DFT results

We ran r2SCAN on Sr₂AgPtO₆ (space group P2₁/c, No. 14) and found that its field gradient Vzz (Ag) is -1.36 ×10²¹ V/m², its field gradient's asymmetry (Ag) is 0.48, its field gradient Vzz (Sr) is -4.15 ×10²¹ V/m², its field gradient's asymmetry (Sr) is 0.34, its quadrupole coupling size (Sr) is 30.6 MHz and its highest NQR line (Sr) is 5.05 MHz.
When K2TlLaF8 (space group P2/m) is calculated with r2SCAN, the field gradient Vzz (K) is -2.69 ×10²¹ V/m², the field gradient's asymmetry (K) is 0.06, the quadrupole coupling size (K) is 3.93 MHz, the highest NQR line (K) is 1.96 MHz, the field gradient Vzz (Tl) is 10.2 ×10²¹ V/m² and the field gradient's asymmetry (Tl) is 0.09.
When Ba₃InSe₄Br (space group I4/mcm, No. 140) is calculated with r²SCAN+rVV10, the field gradient Vzz (In) is -3.75 ×10²¹ V/m², the field gradient's asymmetry (In) is 0.00, the quadrupole coupling size (In) is 70.0 MHz, the highest NQR line (In) is 11.7 MHz, the field gradient Vzz (Se) is 16.8 ×10²¹ V/m² and the field gradient's asymmetry (Se) is 0.09.
We ran r2SCAN on ScMgHfFe (space group P4mm) and found that its field gradient Vzz (Fe) is 1.67 ×10²¹ V/m² and its field gradient's asymmetry (Fe) is 0.00.
When WNi₄P₁₆ (space group C2/c, No. 15) is calculated with r2SCAN, the field gradient Vzz (W) is -6.60 ×10²¹ V/m² and the field gradient's asymmetry (W) is 0.38.
When nitratine (NaNO3) (space group R-3c) is calculated with r2SCAN, the field gradient Vzz (Na) is -0.165 ×10²¹ V/m², the field gradient's asymmetry (Na) is 0.00, the quadrupole coupling size (Na) is 0.416 MHz, the highest NQR line (Na) is 0.208 MHz, the field gradient Vzz (N) is -0.20 ×10²¹ V/m² and the field gradient's asymmetry (N) is 0.00.
We ran r2SCAN on BaZr3N4 (space group P63/mmc) and found that its field gradient Vzz (Ba) is -36.2 ×10²¹ V/m², its field gradient's asymmetry (Ba) is 0.00, its quadrupole coupling size (Ba) is 206 MHz and its highest NQR line (Ba) is 103 MHz.
When AgAuI₆ (space group P-1, No. 2) is calculated with r²SCAN+rVV10, the field gradient Vzz (Ag) is -5.40 ×10²¹ V/m² and the field gradient's asymmetry (Ag) is 0.34.
We ran r²SCAN+U on CoCr₂GeO₆ (space group R3, No. 146) and found that its field gradient Vzz (Co) is 10.3 ×10²¹ V/m², its field gradient's asymmetry (Co) is 0.00, its quadrupole coupling size (Co) is 105 MHz, its highest NQR line (Co) is 22.4 MHz, its field gradient Vzz (Ge) is 2.06 ×10²¹ V/m² and its field gradient's asymmetry (Ge) is 0.00.
We ran r2SCAN on Eu2RhPdGa4 (space group Amm2) and found that its field gradient Vzz (Rh) is 7.20 ×10²¹ V/m², its field gradient's asymmetry (Rh) is 0.21, its field gradient Vzz (Pd) is 6.80 ×10²¹ V/m², its field gradient's asymmetry (Pd) is 0.46, its quadrupole coupling size (Pd) is 108 MHz and its highest NQR line (Pd) is 31.3 MHz.
We ran r²SCAN+U on AgCo₂GaF₈ (space group C2/m, No. 12) and found that its field gradient Vzz (Ga) is 3.41 ×10²¹ V/m², its field gradient's asymmetry (Ga) is 0.75, its quadrupole coupling size (Ga) is 14.1 MHz and its highest NQR line (Ga) is 7.69 MHz.
When CaHf₂TiN₄ (space group Imma, No. 74) is calculated with r2SCAN, the field gradient Vzz (Ca) is 1.20 ×10²¹ V/m², the field gradient's asymmetry (Ca) is 0.05, the quadrupole coupling size (Ca) is 1.18 MHz and the highest NQR line (Ca) is 0.254 MHz.
When CrOF (space group P2₁/c, No. 14) is calculated with r²SCAN+U, the field gradient Vzz (Cr) is -0.79 ×10²¹ V/m², the field gradient's asymmetry (Cr) is 0.72, the quadrupole coupling size (Cr) is 2.87 MHz, the highest NQR line (Cr) is 1.55 MHz, the field gradient Vzz (O) is -8.34 ×10²¹ V/m² and the field gradient's asymmetry (O) is 0.32.
We ran r2SCAN on TiMnCoGa (space group Pmmm, No. 47) and found that its field gradient Vzz (Ga) is 5.83 ×10²¹ V/m², its field gradient's asymmetry (Ga) is 0.40, its quadrupole coupling size (Ga) is 24.1 MHz and its highest NQR line (Ga) is 12.4 MHz.
We ran r²SCAN+U on Sr2La6Cu3IrO16 (space group C2/m) and found that its field gradient Vzz (Sr) is -6.84 ×10²¹ V/m², its field gradient's asymmetry (Sr) is 0.68, its quadrupole coupling size (Sr) is 50.5 MHz and its highest NQR line (Sr) is 8.09 MHz.
We ran r2SCAN on YCoBN (space group P4/nmm, No. 129) and found that its field gradient Vzz (B) is -0.68 ×10²¹ V/m², its field gradient's asymmetry (B) is 0.00, its quadrupole coupling size (B) is 0.667 MHz, its highest NQR line (B) is 0.333 MHz, its field gradient Vzz (N) is 0.70 ×10²¹ V/m² and its field gradient's asymmetry (N) is 0.00.
We ran r²SCAN+U on Rb₂TlNiF₆ (space group R-3, No. 148) and found that its field gradient Vzz (Ni) is 0.43 ×10²¹ V/m², its field gradient's asymmetry (Ni) is 0.00, its quadrupole coupling size (Ni) is 1.67 MHz and its highest NQR line (Ni) is 0.837 MHz.
We ran r2SCAN on Ni₂AuSe₄ (space group P-1, No. 2) and found that its field gradient Vzz (Ni) is 5.47 ×10²¹ V/m², its field gradient's asymmetry (Ni) is 0.82, its quadrupole coupling size (Ni) is 21.4 MHz and its highest NQR line (Ni) is 11.8 MHz.
When C₁₂H₈CdN₂O₅ (space group P-1, No. 2) is calculated with r²SCAN+rVV10, the field gradient Vzz (Cd) is 11.8 ×10²¹ V/m² and the field gradient's asymmetry (Cd) is 0.74.
We ran r2SCAN on Ca₂B₂O₅ (space group P-1, No. 2) and found that its field gradient Vzz (Ca) is 1.93 ×10²¹ V/m², its field gradient's asymmetry (Ca) is 0.09, its quadrupole coupling size (Ca) is 1.91 MHz, its highest NQR line (Ca) is 0.408 MHz, its field gradient Vzz (B) is 2.47 ×10²¹ V/m² and its field gradient's asymmetry (B) is 0.81.
We ran r2SCAN on EuRhTeO₆ (space group P-31c, No. 163) and found that its field gradient Vzz (Rh) is -3.01 ×10²¹ V/m², its field gradient's asymmetry (Rh) is 0.32, its field gradient Vzz (Te) is 5.31 ×10²¹ V/m², its field gradient's asymmetry (Te) is 0.02, its field gradient Vzz (O) is -10.9 ×10²¹ V/m² and its field gradient's asymmetry (O) is 0.72.
We ran r²SCAN+rVV10 on Rb2N2Te (space group C2/c) and found that its field gradient Vzz (Rb) is -1.61 ×10²¹ V/m², its field gradient's asymmetry (Rb) is 0.17, its quadrupole coupling size (Rb) is 5.19 MHz, its highest NQR line (Rb) is 2.61 MHz, its field gradient Vzz (N) is -10.7 ×10²¹ V/m² and its field gradient's asymmetry (N) is 0.00.
We ran r2SCAN on LaBi₂O₄Te (space group P4/mmm, No. 123) and found that its field gradient Vzz (Te) is -50.0 ×10²¹ V/m² and its field gradient's asymmetry (Te) is 0.00.
We ran r²SCAN+rVV10 on KAuPSe₂S (space group C2/m, No. 12) and found that its field gradient Vzz (K) is 0.23 ×10²¹ V/m², its field gradient's asymmetry (K) is 0.68, its quadrupole coupling size (K) is 0.332 MHz, its highest NQR line (K) is 0.178 MHz, its field gradient Vzz (P) is -1.90 ×10²¹ V/m² and its field gradient's asymmetry (P) is 0.17.
We ran r2SCAN on Rb₂NaNbOF₅ (space group I4mm, No. 107) and found that its field gradient Vzz (O) is -4.70 ×10²¹ V/m², its field gradient's asymmetry (O) is 0.00, its quadrupole coupling size (O) is 2.91 MHz and its highest NQR line (O) is 0.873 MHz.
We ran r2SCAN on La2TiPt3Ge4 (space group P-4m2) and found that its field gradient Vzz (La) is 4.16 ×10²¹ V/m², its field gradient's asymmetry (La) is 0.45, its quadrupole coupling size (La) is 20.7 MHz, its highest NQR line (La) is 4.35 MHz, its field gradient Vzz (Ti) is -0.16 ×10²¹ V/m² and its field gradient's asymmetry (Ti) is 0.00.
When Ni₂FeTe₆ (space group C2/m, No. 12) is calculated with r²SCAN+rVV10, the field gradient Vzz (Ni) is 1.35 ×10²¹ V/m², the field gradient's asymmetry (Ni) is 0.31, the quadrupole coupling size (Ni) is 5.30 MHz, the highest NQR line (Ni) is 2.69 MHz, the field gradient Vzz (Fe) is -9.89 ×10²¹ V/m² and the field gradient's asymmetry (Fe) is 0.32.
We ran r²SCAN+U on BaSm2CoO5 (space group Immm) and found that its field gradient Vzz (Ba) is -8.81 ×10²¹ V/m², its field gradient's asymmetry (Ba) is 0.68, its quadrupole coupling size (Ba) is 50.3 MHz, its highest NQR line (Ba) is 27.0 MHz, its field gradient Vzz (Co) is 12.3 ×10²¹ V/m² and its field gradient's asymmetry (Co) is 0.28.
When K2LiLuBi2 (space group Ibam) is calculated with r²SCAN+rVV10, the field gradient Vzz (K) is -0.31 ×10²¹ V/m², the field gradient's asymmetry (K) is 0.52, the quadrupole coupling size (K) is 0.448 MHz, the highest NQR line (K) is 0.234 MHz, the field gradient Vzz (Li) is 0.052 ×10²¹ V/m² and the field gradient's asymmetry (Li) is 0.96.
When CaScSn₂ (space group Amm2, No. 38) is calculated with r2SCAN, the field gradient Vzz (Ca) is -0.61 ×10²¹ V/m², the field gradient's asymmetry (Ca) is 0.10, the quadrupole coupling size (Ca) is 0.603 MHz, the highest NQR line (Ca) is 0.129 MHz, the field gradient Vzz (Sc) is -0.21 ×10²¹ V/m² and the field gradient's asymmetry (Sc) is 0.87.
We ran r2SCAN on YZnIn (space group P6₃mc, No. 186) and found that its field gradient Vzz (Y) is -3.55 ×10²¹ V/m², its field gradient's asymmetry (Y) is 0.00, its field gradient Vzz (Zn) is 2.64 ×10²¹ V/m², its field gradient's asymmetry (Zn) is 0.00, its quadrupole coupling size (Zn) is 7.79 MHz and its highest NQR line (Zn) is 2.34 MHz.
When BiSb (space group R3m, No. 160) is calculated with r²SCAN+rVV10, the field gradient Vzz (Bi) is -5.17 ×10²¹ V/m², the field gradient's asymmetry (Bi) is 0.00, the quadrupole coupling size (Bi) is 52.8 MHz, the highest NQR line (Bi) is 8.80 MHz, the field gradient Vzz (Sb) is -5.91 ×10²¹ V/m² and the field gradient's asymmetry (Sb) is 0.00.